BaSrFeO4 in Cmcm, #63
functional: r2SCAN+U
Fe local moment: 3.49 Bohr magnetons

Ca3PdAl3Ge2 in P-62m, #189
functional: r2SCAN meta-GGA
theoretical Eg: 0.0 eV